Calculated properties

formula; symmetry; functional; result
VNb3Se6; P6322; PBEsol; "volume of the conventional unit cell 387.3 Å³; number of formula units Z 2; volume per atom 19.37 Å³"
Ta2TiSi2; P4/mbm; r2SCAN; "volume of the unit cell 153.4 Å³; number of atoms in the cell 10; volume per atom 15.34 Å³"
NiPd; P-6m2; PBE; "unit-cell volume 26.81 Å³; number of atoms in the cell 2"
Mg4STe2Se; Pm; vdW-DF-C09; "unit cell volume 233.5 Å³; number of formula units Z 1"
SnFe3; Pm-3n; PET-OMat-S (machine-learned potential); "unit cell volume (8 atoms) 112.0 Å³; volume per atom 14.00 Å³"
Zr2Sc7; Cmcm; r2SCAN; "unit cell volume (Z = 4) 879.1 Å³; volume per atom 24.42 Å³"
SnAg2Ca; Pmmn; PBEsol; "unit cell volume 169.6 Å³; number of atoms in the cell 8"
OsNi3P2; P-4m2; r2SCAN; "cell volume 74.40 Å³; number of formula units Z 1"
HP3-silicon disulfide; -; PET-MAD-S 1.6 (machine-learned potential); "unit cell volume 268.3 Å³; number of atoms in the cell 12"
NiRh2; Immm; SCAN+rVV10; "unit cell volume 74.88 Å³; number of formula units Z 2"
LiCdInSe3; Cm; PBEsol; cell volume (12 atoms) 317.9 Å³
Ag2Mg; C2/m; PBE; unit cell volume (12 atoms) 220.7 Å³